Computed values

## Ni(111)/CdZnTe2(100) [zincblende (110)] stack
r2SCAN+rVV10 with HSE06 band edges results
remark: this method failed a lab check: a barrier's change between two metals on one substrate
Ec − EF at the interface: 0.501 eV
EF − Ev at the interface: 1.03 eV

## orthorhombic BaZnTe2O7 (No. 40), T = 300 K
r2SCAN meta-GGA results
lattice thermal conductivity along the a axis within a single 100 nm grain: 3.7 W m-1 K-1
lattice contribution to the thermal conductivity along b within one grain of size 100 nm: 1.1 W m-1 K-1
single-grain lattice thermal conductivity κl (c axis, 100 nm grain): 2.5 W m-1 K-1

## tetragonal CrNi5Zn4 (No. 123), (110) face, 7.3 Å thick film
r2SCAN meta-GGA results
work function: 4.65 eV

## monoclinic CdZn2TeSe2 (No. 9)
r2SCAN+rVV10 results
volume: 26.0 A^3/atom

## NaBeAs (P-6m2)
HSE06 hybrid DFT results
remark: without LO-TO splitting
highest phonon wavenumber at q = 0 (without LO–TO splitting): 598 cm⁻¹

## cubic Ag6MgBr8 (No. 225)
r2SCAN+rVV10 results
energy above the ground-state hull: 11 meV atom⁻¹
energy of cohesion: 2.86 eV per atom
ρ: 5.84 g/cm³

## tetragonal ZrRuSn (No. 129)
r2SCAN meta-GGA results
electronic density of states at the Fermi level N(EF): 0.28 per eV per atom

## GaAs–GaSb0.4375P0.5625 heterointerface, (001) orientation, at the in-plane lattice constant of GaAs
HSE06 with spin–orbit coupling results
CBO (GaSb0.4375P0.5625 − GaAs): 0.356 eV
VBO (GaAs − GaSb0.4375P0.5625): -0.317 eV
computed band gap of GaAs: 1.304 eV
computed band gap of GaSb0.4375P0.5625: 1.343 eV